Computed values

- K3Bi2PuS6 (space group C2/m, #12): r2SCAN+rVV10 shifted to the HSE06 gap RI (λ = 589 nm, ⊥ ab plane) 2.29, na(589 nm) 2.50, index of refraction along b at a wavelength of 589 nm 2.51